GGA-PBEsol run on monoclinic Sn3In8 (C2/m, No. 12) finished: unit cell volume = 568.5 Å³, number of atoms in the cell = 22
r2SCAN+rVV10 run on A15 GaCr3 finished: unit cell volume = 112.9 Å³, number of atoms in the cell = 8
GGA-PBEsol run on tetragonal CoIrRu4Si2 (P-4m2, No. 115) finished: unit cell volume (Z = 1) = 104.4 Å³
r²SCAN run on monoclinic Ga2NP (Cm, No. 8) finished: unit cell volume = 247.3 Å³, number of formula units Z = 4
r2SCAN+rVV10 run on L12 Ni3Mn finished: unit cell volume (Z = 1) = 44.28 Å³
GFN1-xTB (tight binding) run on hexagonal ReMoW2S8 (P-6m2, No. 187) (remark: doubtful: it relaxed to a cell whose proportions differ from the given one's by over 8%) finished: unit cell volume = 207.3 Å³, number of atoms in the cell = 12
r2SCAN+D3(BJ)-ATM run on monoclinic LaNa2SbS4 (P2/m, No. 10) finished: unit cell volume = 190.1 Å³, number of formula units Z = 1, volume per atom = 23.76 Å³
r²SCAN run on tetragonal GaAuZn2O4 (I-42m, No. 121) finished: unit cell volume (Z = 2) = 203.4 Å³
r²SCAN run on tetragonal Mg3TeS2 (P42/mnm, No. 136) finished: unit cell volume = 649.2 Å³, number of atoms in the cell = 24
GGA-PBEsol run on rhombohedral Pt5CoFe (R3m, No. 160) finished: unit cell volume (hexagonal axes, Z = 3) = 295.7 Å³, volume per atom = 14.08 Å³
MACE-MPA-0 (machine-learned potential) run on orthorhombic ordered Hg0.5Zn0.5SnSb2 (Ama2, No. 40) finished: unit cell volume = 1092 Å³, number of atoms in the cell = 32
SG4 run on CsLi5Bi2 (P3m1) finished: unit cell volume = 222.4 Å³, number of formula units Z = 1, volume per atom = 27.81 Å³
SevenNet-0+D3(BJ) (machine-learned potential) run on alumotantite (aluminum orthotantalate) finished: unit cell volume (24 atoms) = 243.1 Å³
Tersoff (force field) run on Ge3Si7 (Cm) finished: unit cell volume = 415.3 Å³, number of atoms in the cell = 20
r2SCAN+rVV10 run on CaMg3(CO3)4 (R32) finished: unit cell volume (hexagonal axes, Z = 3) = 601.8 Å³
vdW-DF2 run on tetragonal dinickel boride (I4/mcm, No. 140) finished: unit cell volume = 112.7 Å³, number of formula units Z = 4